Calculated properties

FeTi3S6 (P-31c)
functional: DFT-r2SCAN
remark: without LO-TO splitting
highest optical phonon frequency at Γ: 375 1/cm

SrAg2Al2 (I4/mmm)
functional: DFT-r2SCAN
unscreened Drude plasma frequency ħω_p: 6.14 eV
smallest principal Drude plasma energy ħω_p: 4.87 eV
position of the lowest plasmon resonance: 8.88 eV
plasmonic figure of merit −ε′/ε″ at 633 nm: 0.99
opaque-surface solar absorptance α_sol: 29 %
luminous transmittance of a 10 nm thick film: 33 %

CeCuIn (P-62m), (11-21) surface
functional: DFT-r2SCAN
surface energy σ: 1.01 J m-2

Sb2OTe2 (C2/m), holes
functional: r2SCAN with spin–orbit coupling
remark: The undoped crystal's own electrons and holes change the coefficient by 10 μV/K or more up to 10¹⁹ per cm³ at 300 K, up to 10²⁰ at 600 K and up to 10²⁰ at 900 K, and the second set's often at heavier doping and lower temperature too. Those values, of which some even have their sign reversed, hang on the gap, and on giving electrons and holes the same relaxation time. r2SCAN usually makes a gap too narrow. HSE06 gives these bands a gap of 0.35 eV
Seebeck coefficient at 300 K and a carrier concentration of 1e+18 cm⁻³: -1 μV K⁻¹
Seebeck coefficient at 300 K and a carrier concentration of 1e+19 cm⁻³: 342 μV K⁻¹
Seebeck coefficient at 300 K and a carrier concentration of 1e+20 cm⁻³: 200 μV K⁻¹
Seebeck coefficient at 300 K and a carrier concentration of 1e+21 cm⁻³: 45 μV K⁻¹

RbMg2Zn2P3 (R-3m)
functional: r2SCAN shifted to the HSE06 gap
ordinary-ray index of refraction at a wavelength of 589 nm: 3.05
refractive index along the c axis at 589 nm: 3.66

SrAgAlF6 (P-31c)
functional: DFT-r2SCAN
in-plane (ab) electron effective mass: 0.61 m0
effective mass of electrons along the crystallographic c axis: 0.66 m0

YNb2C3 (P-3m1)
functional: r2SCAN, for its lowest face
surface energy: 1.28 J m-2
work function: 3.48 eV

SnN2F4 (P-1)
functional: r2SCAN+rVV10
average Bader charge of Sn: 2.81 e
average Bader charge of N: 0.00 e
average Bader charge of F: -0.70 e

Nd3Ni2Sn7 (Cmmm)
functional: DFT-r2SCAN
R(450 nm): 55 %
R(550 nm): 56 %
R(633 nm): 59 %
R(650 nm): 60 %

K2LaPaS4 (P2/m)
functional: r2SCAN+rVV10
Fermi-level DOS including spin-orbit effects: 0.46 per eV per atom

SrAg2Ga (P63/mmc)
functional: DFT-r2SCAN
absorptive part of the interband relative permittivity at 0.5 eV: 41
absorptive part of the interband relative permittivity at 0.75 eV: 19
absorptive part of the interband relative permittivity at 1 eV: 19
absorptive part of the interband relative permittivity at 1.25 eV: 14
absorptive part of the interband relative permittivity at 1.5 eV: 6.6
absorptive part of the interband relative permittivity at 2 eV: 5.2

K3Er3ZrSe8 (R-3m)
functional: r2SCAN+rVV10
electron DOS mass mde: 0.83 m0
NC (300 K): 1.9e+19 cm⁻³
energy of the next conduction band above the lowest one: 0.08 eV
effective mass (holes): 0.66 m0
valence-band density-of-states effective mass: 1.5 m0
effective density of states for holes at T = 300 K: 4.8e+19 cm⁻³

La6IrGe2 (P-62m)
functional: DFT-r2SCAN
absorptive part of the interband relative permittivity at 0.5 eV: 77
absorptive part of the interband relative permittivity at 0.75 eV: 62
absorptive part of the interband relative permittivity at 1 eV: 42
absorptive part of the interband relative permittivity at 1.25 eV: 27
absorptive part of the interband relative permittivity at 1.5 eV: 20
absorptive part of the interband relative permittivity at 2 eV: 16

V4MnSi3 (I4/mcm)
functional: DFT-r2SCAN
maximum integrated spin magnetization within an atomic sphere: 2.45 μ_B

Ba3Sr3BiSb2Cl3 (Cm)
functional: DFT (LDA)
remark: doubtful: it includes the strain energy of another functional's geometry
ΔEf: -1.62 eV per atom

BaScSe2F (P4/mmm)
functional: DFT-r2SCAN
Fröhlich coupling constant α for electrons: 1.70
electron polaron stabilization energy: 58 meV
polaronic electron mass: 0.54 m0
dimensionless Fröhlich hole–phonon coupling constant: 1.77
hole-polaron binding energy Eb: 60 meV
polaronic hole mass: 0.63 m0

NiAs-type ScTe (P63/mmc)
functional: WC
density of states N(E) averaged over approximately EF ± 0.2 eV: 0.807 states/eV per atom
average vF: 3.301 10⁵ m/s

AuGa2AlSb4 (C2/m)
functional: MACE-MPA-0 (machine-learned potential)
wavenumber of the lowest-lying optical phonon at the Brillouin zone centre (negative if imaginary): 42.86 1/cm

zinc-blende InAs (F-43m), Mn substituting for In, 6.25% Mn
functional: PBEsol+DMFT
long-time d-shell moment in the paramagnet (maximum over sites): 4.521 μ_B
largest equal-time local magnetic moment of any d shell: 4.583 μ_B

Cd2Mn2SSe3 (P1)
functional: DFT-PBEsol
CBM effective mass: 0.21 m0

MoP (P-6m2)
functional: DFT-r2SCAN
density of states N(E) averaged over approximately EF ± 0.4 eV: 0.386 states/eV per atom

CaIr2AlSi (P4/nmm)
functional: DFT-r2SCAN
iridium 5d occupation number per atom: 8.3
centroid of the occupied Ir 5d PDOS (EF = 0): -3.19 eV
aluminum 3p occupation number per atom: 2.1
centroid of the occupied Al 3p PDOS (EF = 0): -3.90 eV
silicon 3p occupation number per atom: 2.9
centroid of the occupied Si 3p PDOS (EF = 0): -4.40 eV

YFeIr (Imma)
functional: r2SCAN with spin–orbit coupling
spin-only saturation magnetization μ₀M_s: 0.60 T

Sc2Pd3Si5 (Ibam)
functional: DFT-r2SCAN
unscreened Drude plasma frequency ħω_p: 3.30 eV
smallest principal Drude plasma energy ħω_p: 2.57 eV
position of the lowest plasmon resonance: 17.48 eV
opaque-surface solar absorptance α_sol: 44 %
luminous transmittance of a 10 nm thick film: 22 %
spectral width of the indefinite-permittivity range: 0.00 eV